Crystal	Space group	Theory	Result
orthorhombic CdSeO4	Cmcm, #63	CHGNet 0.3.0 (machine-learned potential)	volume of the conventional unit cell 363.9 Å³; number of formula units Z 4; volume per atom 15.16 Å³
CaSc2Zn9	C2/m	r²SCAN+D3(BJ)	volume of the conventional unit cell 392.6 Å³; number of atoms in the cell 24
orthorhombic Mg8TeO32S7	Cmm2, #35	GGA-PBEsol	volume of the conventional unit cell (96 atoms) 1098 Å³; volume per atom 11.44 Å³
MnIrSn	F-43m	PET-OMat (a learned potential that was trained on PBE), at its own relaxed structure and not DFT's	volume of the conventional unit cell 232.1 Å³; number of atoms in the cell 12